Computed values

BaLa<sub>2</sub>O<sub>5</sub>Ti [Immm, orthorhombic] was studied in HSE06, where its sizes of the largest moments within atomic spheres (Ti) equals 0.60 μB.